Simulation summary

With r2SCAN, we obtain for Mg2In in No. 59 a cell volume V (6 atoms) of 136.0 Å³.

Calculations on NdTmSiO5 in No. 14 with r2SCAN yield a unit cell volume of 413.4 Å³ and a number of formula units Z of 4.

Calculations on MgCd3Zn3Se7 in No. 160 with PBE+D3(BJ) yield a volume of the conventional unit cell (hexagonal axes, 42 atoms) of 1078 Å³.

With PET-OMat-S (machine-learned potential), we obtain for TaTi5Co2 in No. 115 a volume of the unit cell (8 atoms) of 120.4 Å³ and a volume per atom of 15.05 Å³.

Calculations on KAgF2 in R-3m with BEEF-vdW yield a unit cell volume (hexagonal axes, Z = 3) of 292.8 Å³.

With PET-OMAD-S (machine-learned potential), we obtain for BeMg2TeSeS in Cm a unit cell volume (Z = 4) of 566.4 Å³.

With SevenNet-0 (machine-learned potential), we obtain for In2GaAlN4 in I-4 a volume of the unit cell of 214.8 Å³ and a number of atoms in the cell of 16.

With r2SCAN, we obtain for Ba2ScTiS6 in No. 166 a cell volume (hexagonal axes, Z = 6) of 1438 Å³.

Calculations on LiPb4GdTh6Cl36 in No. 147 with r2SCAN+rVV10 yield a cell volume (Z = 1) of 1448 Å³ and a volume per atom of 30.17 Å³.

With PBEsol, we obtain for TiO in P-62m a cell volume V (Z = 3) of 60.38 Å³.

With r2SCAN+rVV10, we obtain for TiMnSe4 in No. 12 a volume of the conventional unit cell of 258.9 Å³, a number of formula units Z of 2 and a volume per atom of 21.57 Å³.

Calculations on Sn2GeS6 in P-31m with r2SCAN+rVV10 yield a unit cell volume (Z = 1) of 199.0 Å³.

With r2SCAN, we obtain for BeZn3S2Se2 in R3m a volume of the conventional unit cell (hexagonal axes, Z = 3) of 474.0 Å³.

With PET-MAD-S 1.6 (machine-learned potential), we obtain for Cd5Ga3 in Pmmm a volume of the conventional unit cell (8 atoms) of 163.7 Å³ and a volume per atom of 20.46 Å³.

With PET-OMat-S (machine-learned potential), we obtain for Fe2CoPtB2 in No. 42 a volume of the unit cell of 236.5 Å³ and a number of formula units Z of 4.

Calculations on Ag2SnCl6 in P-31m with r2SCAN+rVV10 yield a unit-cell volume (9 atoms) of 212.8 Å³.